DFT results

antiperovskite Ni3PdN by r2SCAN meta-GGA -> degree of spin polarization of the current 15 %, smallest principal plasma frequency 4.44 eV, largest plasma energy ħω_p along any direction 4.44 eV, ρλ figure of merit 7.8 10⁻¹⁶ Ω m², resistivity × electron MFP, best axis 7.8 10⁻¹⁶ Ω m², ρλ figure of merit along the least favorable axis 7.8 10⁻¹⁶ Ω m²